compound	space group	functional	result	experiment
Cm2SCl4	C2/c	r²SCAN	energy above hull 4 meV/atom; cohesive energy 4.73 eV/atom; density 6.43 g/cm³; net moment 0.00 μB per formula unit; formation energy with spin-orbit coupling -2.463 eV/atom	-
TcKH2F8	P-1	r²SCAN+rVV10	energy above hull 29 meV/atom; cohesive energy 3.89 eV/atom; density 3.02 g/cm³	-
VK2I5	C2	r²SCAN+U+rVV10	energy above hull 91 meV/atom; density 3.50 g/cm³; formation energy with spin-orbit coupling -1.038 eV/atom	-
ZrRaO3	Pm-3m	r²SCAN	energy above hull 0.0 meV/atom; cohesive energy 6.65 eV/atom; density 7.93 g/cm³; formation energy with spin-orbit coupling -3.518 eV/atom	-
MnGe3Br8	R-3m	r²SCAN+U+rVV10	energy above hull 14 meV/atom; density 4.39 g/cm³	-
cubic barium zirconate	Pm-3m	r²SCAN	energy above hull 0.0 meV/atom; cohesive energy 6.85 eV/atom; density 6.18 g/cm³	density = 6.26 g/cm³ (pycnometry)
V4Ga3Cs3O16	P-1	r²SCAN	energy above hull 0.0 meV/atom; cohesive energy 5.30 eV/atom; density 4.18 g/cm³	-
elpasolite K2NaScF6	Fm-3m	r²SCAN	energy above hull 0.0 meV/atom; cohesive energy 4.79 eV/atom; density 2.88 g/cm³	-
Au2K6ICl3	C2/m	r²SCAN+rVV10	energy above hull 59 meV/atom; cohesive energy 3.00 eV/atom; density 3.51 g/cm³; formation energy with spin-orbit coupling -1.432 eV/atom	-
C4H14CaN2O7	P-1	r²SCAN+rVV10	energy above hull 76 meV/atom; cohesive energy 4.34 eV/atom; density 1.62 g/cm³	-
Al5FrS8	C2/m	r²SCAN	energy above hull 49 meV/atom; density 3.71 g/cm³; formation energy with spin-orbit coupling -1.275 eV/atom	-
NpGd6O12	R-3	r²SCAN+U	energy above hull 0.0 meV/atom; density 8.21 g/cm³	-
elpasolite YNaRb2F6	-	r²SCAN	energy above hull 3 meV/atom; cohesive energy 4.78 eV/atom; density 3.83 g/cm³	-
Sn2Fe3YCa2O12	P1	r²SCAN+U	energy above hull 0.0 meV/atom; density 5.03 g/cm³; formation energy with spin-orbit coupling -2.437 eV/atom	-
ZnLiFrSe2	I-4m2	r²SCAN+rVV10	energy above hull 0.0 meV/atom; density 5.78 g/cm³; formation energy with spin-orbit coupling -1.255 eV/atom	-
OsSrLi3N3	R-3	r²SCAN	energy above hull 20 meV/atom; cohesive energy 4.17 eV/atom; density 5.81 g/cm³; formation energy with spin-orbit coupling -0.548 eV/atom	-
RhSF	P21/c	r²SCAN	energy above hull 90 meV/atom; cohesive energy 4.22 eV/atom; density 5.90 g/cm³	-
BaMg3SiN4	I41/a	r²SCAN	energy above hull 0.0 meV/atom; cohesive energy 4.58 eV/atom; density 4.16 g/cm³	-
TiCr2Rb2Se6	C2/m	r²SCAN+rVV10	energy above hull 14 meV/atom; cohesive energy 3.94 eV/atom; density 4.65 g/cm³	-
AmCuBa2O6	I4/m	r²SCAN+U	energy above hull 0.0 meV/atom; density 7.73 g/cm³; formation energy with spin-orbit coupling -2.516 eV/atom	-
Ti(SO4)2·2H2O	P2_1/c	r²SCAN+rVV10	energy above hull 3 meV/atom; cohesive energy 4.52 eV/atom; density 2.61 g/cm³	-
RbCeMgCl6	P-31c	r²SCAN+U	energy above hull 36 meV/atom; density 2.60 g/cm³	-
V4CrS8	P6_3/mmc	r²SCAN	energy above hull 44 meV/atom; cohesive energy 4.64 eV/atom; density 3.99 g/cm³	-
In2Tl3LiI6	C2/m	r²SCAN+rVV10	energy above hull 45 meV/atom; cohesive energy 2.61 eV/atom; density 5.76 g/cm³; formation energy with spin-orbit coupling -0.670 eV/atom	-
K2Na2P4O12·2H2O	P-1	r²SCAN	energy above hull 21 meV/atom; cohesive energy 4.67 eV/atom; density 2.37 g/cm³	-
GaSiF5	Immm	r²SCAN	energy above hull 131 meV/atom; cohesive energy 4.54 eV/atom; density 2.95 g/cm³	-
TaBa2N3	Cmce	r²SCAN	energy above hull 0.0 meV/atom; cohesive energy 5.72 eV/atom; density 6.76 g/cm³; formation energy with spin-orbit coupling -1.316 eV/atom	-
C11H10BF2IN2	P-1	r²SCAN+rVV10	energy above hull 215 meV/atom; cohesive energy 5.06 eV/atom; density 2.06 g/cm³; formation energy with spin-orbit coupling -0.349 eV/atom	-
monoclinic strontium aluminate	-	r²SCAN	energy above hull 0.0 meV/atom; cohesive energy 6.23 eV/atom; density 3.56 g/cm³	-
CdCl2-type NiI2	R-3m	r²SCAN+U+rVV10	energy above hull 0.0 meV/atom; density 5.79 g/cm³; formation energy with spin-orbit coupling -0.267 eV/atom	density = 5.834 g/cm³ (CdCl2 type, 298 K), formation enthalpy = -22.4 kcal/mol (298 K)
K2CaC2O6	R-3m	r²SCAN	energy above hull 0.0 meV/atom; cohesive energy 5.45 eV/atom; density 2.63 g/cm³	density = 2.61 g/cm³ (buetschliite)
zinc hydroxyphosphate	Pnnm	r²SCAN	energy above hull 7 meV/atom; cohesive energy 4.46 eV/atom; density 4.04 g/cm³	Zn2(PO4)(OH) (tarbuttite, P-1): density = 4.12 g/cm³ (single crystal, yellowish natural crystals)